Simulation summary

CaMgCd₂Cl₈ (calcium magnesium cadmium chloride) (P2/m) was studied in PBE+D3(BJ), where its volume of the conventional unit cell equals 298.4 Å³ and its number of formula units Z equals 1.

Within PET-OMat-S+D3(BJ) (machine-learned potential), TiGeC2 (P63mc) is found to have a volume of the conventional unit cell of 100.6 Å³, a number of formula units Z of 2 and a volume per atom of 12.57 Å³.

Within optB88-vdW, WGe2 (I4/mmm) is found to have a volume of the conventional unit cell (Z = 2) of 95.56 Å³ and a volume per atom of 15.93 Å³.

cementite-type Fe₃B was studied in DFT (r2SCAN), where its volume of the conventional unit cell (16 atoms) equals 159.1 Å³.

Ga₂S₅ (gallium sulfide) (C2/m) was studied in rev-vdW-DF2, where its volume of the conventional unit cell (14 atoms) equals 296.5 Å³.

Within DFT (r2SCAN), MoReAlSi₃ (molybdenum rhenium aluminum silicide) (P4₂/mnm) is found to have a volume of the conventional unit cell (Z = 8) of 644.6 Å³ and a volume per atom of 13.43 Å³.

BaCdPbP₂ (barium cadmium lead phosphide) (R3̄m) was studied in DFT (r2SCAN), where its volume of the conventional unit cell (hexagonal axes, Z = 6) equals 847.8 Å³.

Within PET-OMat-S (machine-learned potential), SrMg₂Y intermetallic (Fm3̄m) is found to have a volume of the conventional unit cell of 503.5 Å³ and a number of atoms in the cell of 16.

C40 TaSi₂ (P6₄22) was studied in PET-OMat-S (machine-learned potential), where its volume of the conventional unit cell equals 132.3 Å³ and its number of formula units Z equals 3.

gamma TiAl was studied in AM05, where its volume of the conventional unit cell (2 atoms) equals 31.54 Å³.

Within DFT (r2SCAN), TaMo₃BeB₃ (tantalum molybdenum beryllium boride) (Amm2) is found to have a volume of the conventional unit cell (Z = 2) of 172.5 Å³.

Within PET-OMat-S (machine-learned potential), CuCdGaS₃ (copper cadmium gallium sulfide) (Cm) is found to have a volume of the conventional unit cell of 510.2 Å³ and a number of formula units Z of 4.

Ra2BaPt2 (R-3m) was studied in DFT (r2SCAN), where its volume of the conventional unit cell (hexagonal axes) equals 642.4 Å³ and its number of formula units Z equals 3.

MgZnNBr (R3m) was studied in DFT (LDA), where its volume of the conventional unit cell (hexagonal axes) equals 173.7 Å³ and its number of formula units Z equals 3.

Within PET-OMAD-S (machine-learned potential), Sn3Ge5 (Pm) is found to have a volume of the conventional unit cell of 217.9 Å³, a number of formula units Z of 1 and a volume per atom of 27.23 Å³.

Mg3Zn12AlOF31 (Cm) was studied in r2SCAN+rVV10, where its volume of the conventional unit cell (96 atoms) equals 1070 Å³.